Calculated properties

| formula | symmetry | method | result |
|---|---|---|---|
| InPt4Rh | #12 | DFT-r2SCAN | elastic stiffness C44 65.0 GPa; elastic stiffness C55 61.5 GPa; elastic stiffness C66 94.9 GPa; elastic stiffness C15 17.8 GPa; elastic stiffness C25 0.8 GPa; elastic stiffness C35 -22.6 GPa |
| CaBiFeO5 | P21/c | r2SCAN+U | elastic stiffness C46 9.9 GPa |
| Ag2Pd7Ca3 | #166 | DFT-r2SCAN | elastic stiffness C11 164 GPa; elastic stiffness C12 81.0 GPa; elastic stiffness C13 69.4 GPa; elastic stiffness C33 188 GPa; elastic stiffness C44 30.4 GPa; elastic stiffness C14 9.0 GPa |
| AgBaSbSe3 | #11 | r2SCAN+rVV10 | elastic stiffness C44 18.6 GPa; elastic stiffness C55 14.5 GPa; elastic stiffness C66 39.7 GPa; elastic stiffness C15 -10.6 GPa; elastic stiffness C25 -1.9 GPa; elastic stiffness C35 0.0 GPa |
| AlRuNbMg | #216 | DFT-r2SCAN | elastic stiffness C11 221 GPa; elastic stiffness C12 136 GPa; elastic stiffness C44 109 GPa |
| ZrSmF7 | #14 | DFT-r2SCAN | elastic stiffness C46 -22.7 GPa |
| Y4C2F | #74 | DFT-r2SCAN | elastic stiffness C44 71.8 GPa; elastic stiffness C55 62.5 GPa; elastic stiffness C66 36.9 GPa |
| MnFeRhSi | F-43m | DFT-r2SCAN | elastic stiffness C11 265 GPa; elastic stiffness C12 143 GPa; elastic stiffness C44 121 GPa |
| NiRu3P8 | P2/m | DFT-r2SCAN | elastic stiffness C44 95.3 GPa; elastic stiffness C55 157 GPa; elastic stiffness C66 158 GPa; elastic stiffness C15 5.8 GPa; elastic stiffness C25 -3.8 GPa; elastic stiffness C35 -5.3 GPa |
| Au3GeP7 | #11 | DFT-r2SCAN | elastic stiffness C44 38.4 GPa; elastic stiffness C55 34.4 GPa; elastic stiffness C66 61.7 GPa; elastic stiffness C15 15.3 GPa; elastic stiffness C25 -13.6 GPa; elastic stiffness C35 4.8 GPa |
| CoBa2O4 | #14 | r2SCAN+U | elastic stiffness C44 33.2 GPa; elastic stiffness C55 25.0 GPa; elastic stiffness C66 35.8 GPa; elastic stiffness C15 -13.5 GPa; elastic stiffness C25 -4.2 GPa; elastic stiffness C35 -1.3 GPa |
| Pt2HfScLa2 | #72 | DFT-r2SCAN | elastic stiffness C11 120 GPa; elastic stiffness C12 69.0 GPa; elastic stiffness C13 61.3 GPa; elastic stiffness C22 134 GPa; elastic stiffness C23 70.8 GPa; elastic stiffness C33 120 GPa |
| C12H18 | P-1 | r2SCAN+rVV10 | elastic stiffness C45 -5.7 GPa; elastic stiffness C46 -0.5 GPa; elastic stiffness C56 -0.9 GPa |
| RhSr3O6 | #12 | DFT-r2SCAN | elastic stiffness C44 47.9 GPa; elastic stiffness C55 56.5 GPa; elastic stiffness C66 1.8 GPa; elastic stiffness C15 9.0 GPa; elastic stiffness C25 -14.7 GPa; elastic stiffness C35 -22.0 GPa |
| GaBaPO | #156 | DFT-r2SCAN | elastic stiffness C11 120 GPa; elastic stiffness C12 43.6 GPa; elastic stiffness C13 44.0 GPa; elastic stiffness C33 97.9 GPa; elastic stiffness C44 33.5 GPa; elastic stiffness C14 -16.0 GPa |
| BiSr4Te3 | #221 | r2SCAN+rVV10 | elastic stiffness C11 82.3 GPa; elastic stiffness C12 9.7 GPa; elastic stiffness C44 9.3 GPa |
| RhCo5Sc6 | #65 | DFT-r2SCAN | elastic stiffness C11 205 GPa; elastic stiffness C12 60.9 GPa; elastic stiffness C13 56.8 GPa; elastic stiffness C22 206 GPa; elastic stiffness C23 57.2 GPa; elastic stiffness C33 200 GPa |
| BiCa4NTe | #63 | r2SCAN+rVV10 | elastic stiffness C11 104 GPa; elastic stiffness C12 22.7 GPa; elastic stiffness C13 22.7 GPa; elastic stiffness C22 103 GPa; elastic stiffness C23 23.3 GPa; elastic stiffness C33 103 GPa |
| Ta3ZrSi2 | #42 | DFT-r2SCAN | elastic stiffness C44 96.6 GPa; elastic stiffness C55 153 GPa; elastic stiffness C66 154 GPa |
| V3Si2O8 | #7 | r2SCAN+U and HSE06 | elastic stiffness C11 344 GPa; elastic stiffness C12 123 GPa; elastic stiffness C13 126 GPa; elastic stiffness C22 341 GPa; elastic stiffness C23 99.1 GPa; elastic stiffness C33 303 GPa |
| Tb2Ni2Sn | Immm | DFT-r2SCAN | elastic stiffness C11 148 GPa; elastic stiffness C12 87.2 GPa; elastic stiffness C13 89.4 GPa; elastic stiffness C22 134 GPa; elastic stiffness C23 65.9 GPa; elastic stiffness C33 119 GPa |
| RuAg3Ca2O6 | #12 | DFT-r2SCAN | elastic stiffness C11 147 GPa; elastic stiffness C12 56.3 GPa; elastic stiffness C13 74.9 GPa; elastic stiffness C22 135 GPa; elastic stiffness C23 66.6 GPa; elastic stiffness C33 309 GPa |
| C11H11CdN3O8 | #2 | r2SCAN+rVV10 | elastic stiffness C11 32.9 GPa; elastic stiffness C12 26.5 GPa; elastic stiffness C13 18.5 GPa; elastic stiffness C22 30.0 GPa; elastic stiffness C23 15.2 GPa; elastic stiffness C33 33.9 GPa |
| cementite-type Pd3P | - | DFT-r2SCAN | elastic stiffness C11 198 GPa; elastic stiffness C12 146 GPa; elastic stiffness C13 162 GPa; elastic stiffness C22 223 GPa; elastic stiffness C23 109 GPa; elastic stiffness C33 205 GPa |